{"formula": "Ga2Fe3Re3", "sg": "Pmmm, orthorhombic", "xc": "DFT (r2SCAN)", "remark": "another spin order may be lower", "net magnetic moment [μB/formula unit]": 7.80}
{"formula": "CoRhTi4", "sg": "P4/mmm, tetragonal", "xc": "hybrid DFT (HSE06)", "remark": "other calculations of this phase find no net moment", "net magnetic moment [μB/formula unit]": 0.58}
{"formula": "AlTeBr", "sg": "Pnma, orthorhombic", "xc": "r2SCAN+rVV10", "net magnetic moment [μB/formula unit]": 0.00}
{"formula": "Ti2Si", "sg": "I4/mcm, tetragonal", "xc": "DFT (r2SCAN)", "net magnetic moment [μB/formula unit]": 0.00}
{"formula": "SrBaNH", "sg": "R3m, rhombohedral", "xc": "DFT (r2SCAN)", "net magnetic moment [μB/formula unit]": 0.00}
{"formula": "Ni5Cd", "sg": "P-62m, hexagonal", "xc": "DFT (r2SCAN)", "remark": "another spin order may be lower", "net magnetic moment [μB/formula unit]": 2.77}
{"formula": "Tl4MnPu3O12", "sg": "Im-3m", "xc": "DFT (r2SCAN)", "net magnetic moment [μB/formula unit]": 11.0}
{"formula": "Hf2Ti4N5", "sg": "C2/m", "xc": "DFT (r2SCAN)", "net magnetic moment [μB/formula unit]": 0.00}
{"formula": "Fe4La2Ba6O15", "sg": "Cc, monoclinic", "xc": "r2SCAN+U", "remark": "the magnetic order is undecided", "net magnetic moment [μB/formula unit]": 10.00}
{"formula": "TiLa4N5", "sg": "I4, tetragonal", "xc": "DFT (r2SCAN)", "net magnetic moment [μB/formula unit]": 0.00}
{"formula": "Cd2Na2Si2O7", "sg": "C2, monoclinic", "xc": "DFT (r2SCAN)", "net magnetic moment [μB/formula unit]": 0.00}
{"formula": "L12 CrNi3", "sg": "Pm-3m", "xc": "DFT-PBEsol", "net magnetic moment [μB/formula unit]": 2.15}
{"formula": "ZrAl2BaO6", "sg": "C2/c, monoclinic", "xc": "DFT (r2SCAN)", "net magnetic moment [μB/formula unit]": 0.00}
{"formula": "BaCaV2O7", "sg": "Pnma", "xc": "r2SCAN+rVV10", "net magnetic moment [μB/formula unit]": 0.00}
{"formula": "Sn2Ga3CoLa3", "sg": "P-62m, hexagonal", "xc": "DFT (r2SCAN)", "net magnetic moment [μB/formula unit]": 0.71}
{"formula": "V2OF5", "sg": "P1, triclinic", "xc": "hybrid DFT (HSE06)", "net magnetic moment [μB/formula unit]": 0.00}
{"formula": "Ni3CuCo6Ru6", "sg": "Fmm2, orthorhombic", "xc": "DFT-PBEsol", "remark": "another spin order may be lower", "net magnetic moment [μB/formula unit]": 9.79}
{"formula": "CaMnO5As", "sg": "P212121, orthorhombic", "xc": "r2SCAN+U", "net magnetic moment [μB/formula unit]": 4.0}
{"formula": "Mg2Cd2TeS3", "sg": "P-4m2", "xc": "r2SCAN+rVV10", "net magnetic moment [μB/formula unit]": 0.00}
{"formula": "PuY2Li3Se6", "sg": "C2/m, monoclinic", "xc": "DFT (r2SCAN)", "net magnetic moment [μB/formula unit]": 0.00}
{"formula": "NiVP8", "sg": "P-31c, trigonal", "xc": "DFT (r2SCAN)", "net magnetic moment [μB/formula unit]": 0.99}
{"formula": "CrGe2O6", "sg": "Fdd2, orthorhombic", "xc": "DFT (r2SCAN)", "remark": "the magnetic order is undecided", "net magnetic moment [μB/formula unit]": 2.00}
{"formula": "BeZnS2", "sg": "R3m, rhombohedral", "xc": "DFT (r2SCAN)", "net magnetic moment [μB/formula unit]": 0.00}
{"formula": "TiFeLaSrSiN3", "sg": "P4/nmm, tetragonal", "xc": "DFT (r2SCAN)", "remark": "the magnetic order is undecided", "net magnetic moment [μB/formula unit]": 1.96}
{"formula": "SrLa2MnO6", "sg": "Cc", "xc": "r2SCAN+U", "net magnetic moment [μB/formula unit]": 0.00}
{"formula": "NbCo3O6", "sg": "R3, rhombohedral", "xc": "r2SCAN+rVV10", "net magnetic moment [μB/formula unit]": 0.00}
{"formula": "VC", "sg": "P63/mmc, hexagonal", "xc": "DFT (r2SCAN)", "net magnetic moment [μB/formula unit]": 0.00}
{"formula": "MnFeCo6", "sg": "P4/mmm", "xc": "MS2", "net magnetic moment [μB/formula unit]": 15.49}
{"formula": "Al2NiLu", "sg": "Cmcm, orthorhombic", "xc": "DFT (r2SCAN)", "net magnetic moment [μB/formula unit]": 0.00}
{"formula": "TiMnKO4", "sg": "Pmc21, orthorhombic", "xc": "PBE+U", "remark": "another spin order may be lower", "net magnetic moment [μB/formula unit]": 4.00}
{"formula": "A15 AlV3", "xc": "optB86b-vdW", "remark": "doubtful; other calculations of this phase find no net moment", "net magnetic moment [μB/formula unit]": 0.58}
{"formula": "AlPt2Y", "sg": "R-3m, rhombohedral", "xc": "DFT-PBE", "net magnetic moment [μB/formula unit]": 0.00}